Computed values

When a substitutional indium impurity at the cadmium site (InCd) in cubic Cd3ZnTe4 in No. 215 (in the growth that favours it most) is calculated with r2SCAN+rVV10 with HSE06 band edges, the formation energy with Fermi level at valence band top (charge +1) is -0.78 eV, the formation energy with Fermi level at valence band top (charge 0) is 0.92 eV and the formation energy with Fermi level at valence band top (charge -1) is 2.73 eV.

We ran r2SCAN+rVV10 with HSE06 band edges on Hg on Cd's site in HgCd3Te4 in P-43m (in the growth that favours it most) and found that its formation energy with Fermi level at valence band top (charge +2) is 0.76 eV and its formation energy with Fermi level at valence band top (charge 0) is 0.00 eV.

When a substitutional antimony impurity at the tin site (SbSn) in monoclinic K3PaSn2S6 in No. 12 (in the growth that favours it most) is calculated with r2SCAN+rVV10 with HSE06 band edges (remark: further charges may be stable), the formation energy with Fermi level at valence band top (charge +1) is -0.42 eV.

When La on Sr's site in Sr2ZnPdO5 in Cmc21 (site 4a at 0 0.13 0.37, in equilibrium with the phases into which the crystal would decompose) is calculated with r2SCAN with HSE06 band edges (remark: further charges may be stable), the formation energy with Fermi level at valence band top (charge +1) is -1.20 eV.